Crystal, Symmetry, System, Method, Remark, Result, expt.
In₂ZnHf₆, P-62m, -, r²SCAN, -, states at the Fermi level 0.74 per eV per atom, -
MnBaSe₂, P2₁/c, calculated at 300 K, r2SCAN+rVV10, -, lattice thermal conductivity (a) 1.7 W/(m K); lattice thermal conductivity (b) 2.0 W/(m K); lattice thermal conductivity (c) 1.6 W/(m K), -
IrPaBa₂S₆, Fm-3m, -, r²SCAN, -, computed least direct gap 1.47 eV; computed band gap with spin-orbit coupling 1.22 eV, -
Sn₂Au₂Sr, P2₁/m, -, r²SCAN, -, wavelength (dip in reflectance) 470 nm; reflectance (dip in reflectance) 46 %, -
Pt₂Mo, Immm, "(0 0 1)-oriented surface, 4.1 Å thick film", EAM (force field), -, surface energy 2.44 J/m2, -
Al₂GdCeO₆, Imm2, -, r2SCAN+U, -, quadrupole coupling size (Al) 0.556 MHz; highest NQR line (Al) 0.166 MHz, -
SnK₈Sb₄, Fd-3m, calculated at 300 K, r2SCAN+rVV10, -, frequency below which heat is carried in 100 nm grains (50%) 27 cm-1; frequency below which heat is carried in 100 nm grains (90%) 84 cm-1, -
AgInSnSe4, I-4, -, r²SCAN, -, volume 28.7 Å³/atom, -
α-Ta5Si3, I4/mcm, -, PBEsol + SOC, -, phonon-limited resistivity at 300 K 98.0 μΩ cm, resistivity = 108 μΩ cm
Sn₂Pb₄Sb₂O₁₃, Imm2, -, r2SCAN shifted to the HSE06 gap, -, computed onset above band gap 0.67 eV; onset of direct absorption at 10 per μm 3.94 eV; direct absorption at 589 nm 0.00 per μm; efficiency of an ideal solar cell 0.5 μm thick by direct absorption 3.5 %, -
BiAgCa, P6₃mc, -, r2SCAN+rVV10, -, gap slope with pressure 15.1 meV/GPa; computed gap slope with log volume -0.78 eV; computed least direct gap slope with log volume -1.02 eV; hydrostatic bulk modulus 51.5 GPa, -
Fe3(SO4)4·14H2O, P-1, -, r2SCAN + SOC, -, magnetic anisotropy constant 0.13 MJ/m³; magnetic anisotropy energy 0.16 meV per magnetic atom; magnetic anisotropy field 1.2 T; magnetic hardness parameter 1.45; bound on the energy product 15 kJ/m³; spin magnetisation 0.28 T, -
CaCl₂O₄, Ccce, calculated at 300 K, r2SCAN+rVV10, -, median speed (heat carriers along the best direction) 2.6 km/s; median lifetime (heat carriers along the best direction) 4.4 ps, -
α-quartz SiO2, P3221, C on O's site next to Hf on Si's site, HSE06, C_O–Hf_Si(-2) has rearranged away from the named sites; shallow levels aren't counted, lowest stable charge -2 e, -
SnLi₈, I4/mmm, -, mBEEF, -, computed band gap 0.00 eV, -
Fe₂SrI₈, C2/m, -, r2SCAN+U+rVV10, -, energy above hull 89 meV/atom; density 4.29 g/cm³; formation energy with spin-orbit coupling -0.666 eV/atom, -